Computed values

compound & space group & method & calculated band gap [eV] \\
\hline
Zr3Pd4Bi2Sb2 & I-42m & HSE & 0.59 \\